{"compound": "LiGaGe", "space_group": "#186", "system": "compare: structure", "method": "BEEF-vdW", "energy of formation ΔE_f at the BEEF-vdW level [eV/atom]": -0.240, "BEEF-vdW ensemble spread in E_form [eV/atom]": 0.074, "standard deviation σ of ΔE vs. the lower-energy crystal structure in the trial report [meV atom⁻¹]": 25, "fraction of the ensemble placing it below the lower-energy structure in its trial report [%]": 19}
{"compound": "Ta9In3N4", "space_group": "#193", "system": "compare: mixture", "method": "BEEF-vdW", "energy of formation ΔE_f at the BEEF-vdW level [eV/atom]": -0.561, "BEEF-vdW ensemble spread in E_form [eV/atom]": 0.115, "ensemble spread of the energy of decomposition into competing phases [meV atom⁻¹]": 18, "ensemble fraction with E < E(competing-phase mixture) [%]": 0.00}